{"formula": "GaAlPAs", "sg": "R3m", "xc": "PBEsol", "unit cell volume (hexagonal axes) [Å³]": 258.2, "number of formula units Z": 3}
{"formula": "Si6B7P7H36", "sg": "R3m", "xc": "r2SCAN", "unit-cell volume (hexagonal axes) [Å³]": 2686, "number of atoms in the cell": 168}